With HSE06 hybrid DFT, we obtain for Sc2TaN3O (Immm) (remark: without LO-TO splitting) a maximum zone-center phonon frequency (no LO-TO splitting) of 847 cm⁻¹.
With r²SCAN+rVV10 shifted to the HSE06 gap, we obtain for triclinic C₁₁H₁₇N₅S₂ (P-1, no. 2) a calculated onset–gap separation (E_onset − E_gap) of 0.04 eV, a direct-transition absorption onset at α = 10 × 10⁴ cm⁻¹ of 3.19 eV, an optical absorption coefficient for vertical transitions at a wavelength of 589 nm of 0.00 per μm and an ideal solar cell efficiency for a 0.5 μm thick absorber with direct absorption only of 3.0 %.
Calculations on GeB2O3F2 (P31m) with r²SCAN+rVV10 yield a hull distance of 0.0 meV per atom, an atomization energy per atom of 5.84 eV atom⁻¹ and a ρ of 3.89 g/cm3.
With r²SCAN+rVV10, we obtain for hexagonal Bi₂MnY₆ (P-62m, no. 189) a Mn magnetic moment of -3.90 Bohr magnetons.
Calculations on Ni5SnTe2 (I4/mmm) with r²SCAN+rVV10 yield a σ_abs/V for a small spherical nanoparticle in water at λ = 400–700 nm of 26 μm²/μm³ and a σ_abs/V for a small spherical nanoparticle in water at λ = 700–1350 nm of 4.0 μm²/μm³.
With r2SCAN meta-GGA, we obtain for cubic RuLaF₆ (Fm-3m, no. 225) an average Bader charge of La of 2.40 e, an average Bader charge of Ru of 1.88 e and an average Bader charge of F of -0.71 e.
Calculations on monoclinic Ga₂Ba₃As₄ (C2/c, no. 15) with r²SCAN+rVV10 yield a hull distance of 12 meV per atom, an atomization energy per atom of 3.85 eV atom⁻¹ and a ρ of 5.28 g/cm3.
Calculations on tetragonal Ru₃Ta₂Ti (P4/mmm, no. 123) with r2SCAN meta-GGA yield a density of states at the Fermi energy including spin-orbit interaction of 0.81 per eV per atom and an E_coh (SOC) of 6.85 eV atom⁻¹.